Simulation summary

Within HSE06 hybrid DFT, GaLaO3 (Imma) is found to have a volume of the unit cell of 235.2 Å³ and a number of formula units Z of 4.
Pd2B (Pnnm) was studied in DFT (PBEsol), where its cell volume V equals 74.70 Å³ and its number of atoms in the cell equals 6.
Within r2SCAN+rVV10, TaSeS (P-3m1) is found to have a unit cell volume (6 atoms) of 125.5 Å³.
Within r2SCAN meta-GGA, Zr3Ca4O10 (I4/mmm) is found to have a cell volume V (34 atoms) of 479.8 Å³.
Sc2O3 (Fdd2) was studied in DFT (PBEsol), where its cell volume (40 atoms) equals 439.2 Å³.
In3Rh3Nb3Li2Na (Imm2) was studied in SevenNet-l3i5 (machine-learned potential), where its cell volume (24 atoms) equals 400.6 Å³.
Within SOGGA, AlNbO4 (F-43m) is found to have a unit-cell volume of 566.6 Å³ and a number of formula units Z of 4.
Within r2SCAN meta-GGA, BiY3O7 (Cmcm) is found to have a unit cell volume of 608.1 Å³, a number of formula units Z of 4 and a volume per atom of 13.82 Å³.